Computed values

r²SCAN gives tetragonal Pd₁₅Sn₄Sb [P4/mmm] an unscreened free-carrier plasma energy ħω_p of 2.33 eV, a minimum Drude plasma frequency over polarization directions of 1.91 eV, a lowest plasmon energy of 21.23 eV, a plasmonic quality factor −ε_1/ε_2 at 633 nm of 0.29, a solar absorptance α_s (opaque) of 35 % and a T_lum (film thickness 10 nm) of 15 %. r²SCAN gives hexagonal NaRh₆Si₄ [P6̄m2] an unscreened free-carrier plasma energy ħω_p of 2.91 eV, a minimum Drude plasma frequency over polarization directions of 2.66 eV, a lowest plasmon energy of 19.04 eV, a solar absorptance α_s (opaque) of 46 %, a T_lum (film thickness 10 nm) of 23 % and a hyperbolic bandwidth of 0.00 eV.